Simulation summary

| compound | space group | case | method | remark | result | measured |
|---|---|---|---|---|---|---|
| ZrN (100) grown on PbSe (100) | - | - | r2SCAN+rVV10 | - | shortest distance across 2.85 Å | - |
| orthorhombic ZnSe2O5 | Pbcn | Cl on the O site (ClO), crystallographic site 4c, frac. coords. [0, 0.43, 0.25] | r2SCAN with HSE06 band edges | further charges may be stable | emission width at 300 K (hole capture at charge -1) 0.61 eV | - |
| glassy Co73B16Hf6Si5 | - | - | DFT-r2SCAN | a learned potential made the glass | density 8.96 g/cm³ | - |
| orthorhombic CsYMnTe3 | Cmcm | - | r2SCAN+rVV10 | - | nearest neighbours (Mn–Te) 2.69 Å; nearest neighbours (Y–Te) 3.09 Å; nearest neighbours (Cs–Te) 3.81 Å | - |
| trigonal Mn2GeCl6 | P-31m | - | rev-vdW-DF2 | - | elastic constant C44 6.28 GPa; largest spin moment on one atom 4.421 μB; magnetocrystalline anisotropy (positive for an easy axis) 0.005 meV/atom; magnetocrystalline anisotropy per volume (positive for an easy axis) 0.035 MJ/m³; orbital moment of the most magnetic element 0.004 μB; Poisson's ratio (Hill average) 0.286 | - |
| tetragonal MnCu2Sn | I4/mmm | - | MACE-MPA-0 (machine-learned potential) | not the ground state | elastic Debye temperature 288.2 K | - |
| rhombohedral Sc4Pd2AuZn | R-3m | - | DFT-r2SCAN | - | absorption of a small sphere in water (400 to 700 nm) 27 μm²/μm³; absorption of a small sphere in water (700 to 1350 nm) 8.5 μm²/μm³ | - |
| ScAuGe | F-43m | at 600 K | DFT-r2SCAN | - | cubic forces at classical thermal displacements percent of harmonic 23; four phonon percent of heat carrying phonons scattering 15; tunnelling percent of conductivity 2 | - |
| Pd (111)/AgInO2 (01-12) Schottky contact | - | - | r2SCAN+rVV10 with HSE06 band edges | this method failed a lab check: a barrier's change between two metals on one substrate | electron barrier 0.245 eV; hole barrier 1.37 eV | - |
| tetragonal BeCN2 | I-42d | - | DFT-r2SCAN | - | highest polar longitudinal frequency 2295 cm-1 | - |
| LiTiRhPb | F-43m | - | DD-r2SCANH | - | calculated band gap 1.36 eV | - |
| monoclinic Y2Ti4Al3N3 | C2/c | - | DFT-r2SCAN | - | resistivity times mean free path along worst axis 41.5 ×10⁻¹⁶ Ω m² | - |
| Cu7Au4Ge | P-1 | - | DFT-r2SCAN | - | nearest neighbours (Cu–Ge) 2.42 Å; nearest neighbours (Cu–Cu) 2.50 Å; nearest neighbours (Cu–Au) 2.55 Å | - |
| orthorhombic ZrRuSi | Pnma | - | GAM | - | calculated band gap 0.00 eV | ZrRuSi (Fe2P type, P-62m): band gap 0 eV (a metal, no gap) |
| tetragonal Ti4Pt5Zn | P4/mmm | - | DFT-r2SCAN | - | mean Bader basin volume (Ti) 9.7 Å³; mean Bader basin volume (Pt) 20.4 Å³; mean Bader basin volume (Zn) 10.6 Å³ | - |
| tetragonal ZnBeTe2 | I-42d | (101) surface plane, terminated by a half layer of Te over Zn | r2SCAN+rVV10 | - | surface energy 0.83 J/m2 | - |
| orthorhombic Sr2LaAg3 | Cmmm | - | DFT-r2SCAN | - | interband ε2 (3 eV) 6.2; interband ε2 (5 eV) 4.5 | - |
| orthorhombic CsNa3P4O12·4H2O | Imm2 | - | DFT-r2SCAN | - | electron effective mass 0.54 m_e | - |
| double perovskite La2CoIrO6 | - | - | r2SCAN+U | without LO-TO splitting | highest zone-center phonon 652 cm-1 | - |
| hexagonal Zr2MoB6 | P6/mmm | (10-10) surface plane, 13.9 Å thick film | DFT-HSE06 | - | calculated band gap 0.00 eV | - |
| Hg3ZnTe4 | R3m | - | DFT-PBEsol | - | lowest optical phonon at the zone centre (negative if imaginary) 19.14 cm⁻¹ | - |
| triclinic NaFe4Mo5O20 | P-1 | - | r2SCAN+U | - | electron mass (along a) 3.8 m_e | - |
| NbPtAu | Cmcm | - | DFT-r2SCAN | - | lattice constant a 2.818 Å; lattice constant b 15.04 Å; lattice constant c 4.666 Å; density 16.28 g/cm³; mean distance to the nearest neighbour 2.789 Å; shortest distance between two atoms 2.774 Å | - |
| Cu2HgSnS4 | I-42m | at 6 GPa | DFT-r2SCAN | - | change in volume -6.841 % | - |